Computed values

When WNiIr2 (I4/mmm) is calculated with r2SCAN meta-GGA, the worst-axis ρ_0λ is 9.15 ×10⁻¹⁶ Ω m² and the transport spin polarisation is 3 %. When Sn4AsTe7 (P-3m1) is calculated with r2SCAN+rVV10, the worst-axis ρ_0λ is 52.3 ×10⁻¹⁶ Ω m². When GaSn (Pmmn) is calculated with r2SCAN meta-GGA, the worst-axis ρ_0λ is 17.4 ×10⁻¹⁶ Ω m². When BaPt4Ga2 (P42/mnm) is calculated with r2SCAN meta-GGA, the worst-axis ρ_0λ is 25.7 ×10⁻¹⁶ Ω m². When Zr6CrSb2 (P-62m) is calculated with r2SCAN meta-GGA, the worst-axis ρ_0λ is 56.4 ×10⁻¹⁶ Ω m². When Ti3BBi (Cmcm) is calculated with r2SCAN meta-GGA, the worst-axis ρ_0λ is 21.1 ×10⁻¹⁶ Ω m². We ran r2SCAN meta-GGA on Tm5Si2Sb2 (Cmce) and found that its worst-axis ρ_0λ is 57.0 ×10⁻¹⁶ Ω m². When Pd8BiSb2 (P-1) is calculated with r2SCAN meta-GGA, the worst-axis ρ_0λ is 30.2 ×10⁻¹⁶ Ω m². When Lu2Pt (Pnma) is calculated with r2SCAN meta-GGA, the worst-axis ρ_0λ is 41.4 ×10⁻¹⁶ Ω m². When MnPd3Pt (Cmcm) is calculated with r2SCAN meta-GGA, the worst-axis ρ_0λ is 17.3 ×10⁻¹⁶ Ω m². When Sc3Zr2 (C2/c) is calculated with r2SCAN meta-GGA, the worst-axis ρ_0λ is 24.1 ×10⁻¹⁶ Ω m². We ran r2SCAN meta-GGA on Fe2Co8Rh (C2/m) and found that its worst-axis ρ_0λ is 11.6 ×10⁻¹⁶ Ω m² and its transport spin polarisation is 64 %. We ran r2SCAN meta-GGA on K5TeO6 (C2/m) and found that its worst-axis ρ_0λ is 185 ×10⁻¹⁶ Ω m² and its transport spin polarisation is -100 %. We ran r2SCAN meta-GGA on Zr9Cu2P4 (P4/mbm) and found that its worst-axis ρ_0λ is 29.9 ×10⁻¹⁶ Ω m². We ran r2SCAN meta-GGA on Np3Rh4P4 (Immm) and found that its worst-axis ρ_0λ is 63.5 ×10⁻¹⁶ Ω m² and its transport spin polarisation is -21 %. We ran r2SCAN meta-GGA on Ba2Au3AlGe4 (P-4m2) and found that its worst-axis ρ_0λ is 53.2 ×10⁻¹⁶ Ω m². We ran r2SCAN meta-GGA on Ni5Cu2Al (I4/mmm) and found that its worst-axis ρ_0λ is 12.3 ×10⁻¹⁶ Ω m² and its transport spin polarisation is 53 %. When YHfPt4Si2 (Amm2) is calculated with r2SCAN meta-GGA, the worst-axis ρ_0λ is 56.9 ×10⁻¹⁶ Ω m². When TlAc4I5 (C2/m) is calculated with r2SCAN+rVV10, the worst-axis ρ_0λ is 153 ×10⁻¹⁶ Ω m². We ran r2SCAN meta-GGA on TaNi9Sb2 (P4/mmm) and found that its worst-axis ρ_0λ is 76.9 ×10⁻¹⁶ Ω m². When Nb2CuZn (P4/mmm) is calculated with r2SCAN meta-GGA, the worst-axis ρ_0λ is 17.7 ×10⁻¹⁶ Ω m². We ran r2SCAN meta-GGA on Ca8IrIn2 (C2/m) and found that its worst-axis ρ_0λ is 40.2 ×10⁻¹⁶ Ω m². When ordered Y3AsTe0.5S1.5 (C2/m) is calculated with r2SCAN meta-GGA, the worst-axis ρ_0λ is 34.3 ×10⁻¹⁶ Ω m². We ran r2SCAN meta-GGA on Sc2CO (R-3m) and found that its worst-axis ρ_0λ is 647 ×10⁻¹⁶ Ω m². When Zr6RuSe2 (P-62m) is calculated with r2SCAN meta-GGA, the worst-axis ρ_0λ is 34.0 ×10⁻¹⁶ Ω m². When InGa4Sn (P6/mmm) is calculated with r2SCAN meta-GGA, the worst-axis ρ_0λ is 12.5 ×10⁻¹⁶ Ω m². When V5W6Mo (Immm) is calculated with r2SCAN meta-GGA, the worst-axis ρ_0λ is 8.60 ×10⁻¹⁶ Ω m². When ScCu2Sn2 (I4/mmm) is calculated with r2SCAN meta-GGA, the worst-axis ρ_0λ is 22.0 ×10⁻¹⁶ Ω m². We ran r2SCAN meta-GGA on Ni2Cu3Zn4 (C2/m) and found that its worst-axis ρ_0λ is 12.7 ×10⁻¹⁶ Ω m². We ran r2SCAN meta-GGA on BaAgIn3 (Cmcm) and found that its worst-axis ρ_0λ is 23.2 ×10⁻¹⁶ Ω m². We ran r2SCAN meta-GGA on SrScAu (P4/nmm) and found that its worst-axis ρ_0λ is 47.8 ×10⁻¹⁶ Ω m² and its transport spin polarisation is -14 %. We ran r2SCAN meta-GGA on Hf2Cu2Zn (P4/mbm) and found that its worst-axis ρ_0λ is 30.7 ×10⁻¹⁶ Ω m².